Calculated properties

* CdTe2 [Pnnm], temperature: 600, bands: hse06, carriers: holes, doping: 19: AMSET without the carriers' screening of phonons (r2SCAN's bands fitted to HSE06's, with spin-orbit coupling) p-type Seebeck coefficient S (10¹⁹ cm⁻³, 600 K, AMSET) 423 μV/K
* cinnabar-type HgTe, temperature: 600, bands: hse06, carriers: holes, doping: 19: AMSET without the carriers' screening of phonons (r2SCAN's bands fitted to HSE06's, with spin-orbit coupling) p-type Seebeck coefficient S (10¹⁹ cm⁻³, 600 K, AMSET) 440 μV/K, (S²σ)_max for hole doping (AMSET, T = 600 K) 7.5 μW/(cm K²), AMSET best-axis power factor S²σ at optimal hole doping at 600 K 9.2 μW/(cm K²), ratio of the maximum p-type power factor along the best axis to the worst-axis power factor at the same carrier concentration (AMSET, 600 K) 2.3, maximum p-type thermoelectric figure of merit at 600 K (assumed κ_L) 0.33